First-principles data

Q: What does r²SCAN give for Ti2GaGe3 (Amm2, No. 38)?
A: The cell volume is 190.4 Å³ and the number of atoms in the cell is 12.

Q: What does GGA-PBEsol give for LiAgP2Te6 (C2)?
A: The cell volume is 555.0 Å³, the number of formula units Z is 2 and the volume per atom is 27.75 Å³.

Q: What does GGA-PBEsol give for MgAgAs (P4/nmm, No. 129)?
A: The cell volume is 111.8 Å³, the number of atoms in the cell is 6 and the volume per atom is 18.63 Å³.

Task: estimate the GGA-PBEsol result for Pb3Mg2Sn3S8 (Cm).
Answer: cell volume (Z = 2) 732.7 Å³